| formula | space group | functional | product of resistivity and electron mean free path along the least favourable axis [×10⁻¹⁶ Ω m²] |
|---|---|---|---|
| GaIn<sub>2</sub> | I4/mcm, tetragonal | r2SCAN | 9.30 |